DFT results

r2SCAN+U+rVV10 predicts that KMgTiCl6 [C2/c, no. 15] (at 300 K) has a lattice thermal conductivity κ_L in the a direction of 1.3 W m-1 K-1, a phonon thermal conductivity along b of 1.2 W m-1 K-1 and a κ_L,c of 0.57 W m-1 K-1.
DFT (r2SCAN) gives C7NBrF4 [Pna21, no. 33] a non-SOC r2SCAN band gap of 3.45 eV.
rVV10 predicts that Sn3Se3S2Te [P1, no. 1] has a minimum optical phonon frequency ω_min at the Γ point (imaginary modes negative) of 53.01 cm-1.
r2SCAN+rVV10 gives Cs2NaAlBr6 [P-3m1] an E_above_hull of 26 meV/atom, a cohesive energy per atom of 3.26 eV/atom and a density ρ of 4.06 g/cm3.
DFT-PBEsol predicts that CuPtO3 [R-3, no. 148] has a volume per atom of 10.6 A^3/atom.
DFT (r2SCAN) predicts that Y3CF3 [R-3, no. 148] has a (ρλ)_max (worst transport axis) of 66.0 ×10⁻¹⁶ Ω m² and a charge-current spin polarization P_j of 25 %.
vdW-DF-cx gives 1T-GeS2 [P-3m1] a density ρ of 3.88 g/cm3 and an energy relative to competing phases of 60 meV/atom. As measured, GeS2 (orthorhombic, Fdd2) has a density of 2.94 g/cm³ (287 K).
DFT (r2SCAN) gives Sc2RuPd [Pmma, no. 51] a formation energy of -0.81 eV/atom.